Calculated properties

crystal	space group	theory	remark	result
NaSi₂N₃	Cmc2₁	r2SCAN+D3(BJ)	-	unit cell volume (Z = 4) 250.1 Å³
Fe-Pd-Mn compound Fe₂PdMn	P3m1	SevenNet-l3i5 (machine-learned potential)	not the ground state	volume of the conventional unit cell 47.30 Å³; number of atoms in the cell 4
Sc-Ni-Cu compound Sc₄NiCu₃	P4/mmm	DFT (LDA)	-	cell volume 123.2 Å³; number of atoms in the cell 8; volume per atom 15.40 Å³
Mn-Ga compound MnGa	P2₁3	DFT-r2SCAN	-	volume of the unit cell 115.9 Å³; number of atoms in the cell 8; volume per atom 14.49 Å³